Pt10TaHf in C2/m
functional: HSE12s
volume of the unit cell: 372.8 Å³
number of formula units Z: 2

HfV8Mo3 in P3m1
functional: DFT-r2SCAN
volume of the conventional unit cell: 175.7 Å³
number of atoms in the cell: 12
volume per atom: 14.64 Å³

Ga3Cu4Ca2 in Cmce
functional: DFT-r2SCAN
unit-cell volume (Z = 4): 608.8 Å³

AuAg2Zn in C2/m
functional: DFT-r2SCAN
cell volume V (Z = 2): 132.0 Å³
volume per atom: 16.51 Å³

Pd4Ag3Sn in I4/mmm
functional: DFT-r2SCAN
cell volume: 261.8 Å³
number of formula units Z: 2
volume per atom: 16.36 Å³

Hf8S in P-62m
functional: DFT-PBEsol
conventional cell volume: 182.6 Å³
number of atoms in the cell: 9

ordered W0.5Mo0.5O3 in Amm2
functional: DFT-r2SCAN
unit-cell volume (16 atoms): 225.6 Å³

GaZn5Ir9Si3 in P4mm
functional: DFT-r2SCAN
conventional cell volume (Z = 1): 239.6 Å³

Ti3CN2 in P-3m1
functional: PET-MAD-S 1.6 (machine-learned potential)
volume of the unit cell (6 atoms): 58.73 Å³

NiHf4Si in I422
functional: optB88-vdW
cell volume V (Z = 2): 219.5 Å³

Zn2In2S5 in R3m
functional: DFT-r2SCAN
unit cell volume (hexagonal axes): 597.8 Å³
number of atoms in the cell: 27
volume per atom: 22.14 Å³

Ga3AlB2N6 in Cm
functional: PET-OMAD-S (machine-learned potential)
cell volume V (24 atoms): 223.7 Å³